r²SCAN run on tetragonal Ir-Mn-Ga compound Ir₂MnGa in P4/mmm finished: E_above_hull = 32 meV per atom, atomisation energy per atom = 5.55 eV per atom, Fermi-level density of states = 0.43 per eV per atom, unrenormalized Sommerfeld coefficient γ_0 = 4.04 mJ/(mol K²), D_calc = 15.19 g cm⁻³, formation energy with SOC = -0.447 eV per atom
r²SCAN run on orthorhombic Ni-Cu compound Ni₄Cu in Immm finished: E_above_hull = 35 meV per atom, atomisation energy per atom = 4.47 eV per atom, Fermi-level density of states = 0.99 per eV per atom, unrenormalized Sommerfeld coefficient γ_0 = 11.65 mJ/(mol K²), D_calc = 9.29 g cm⁻³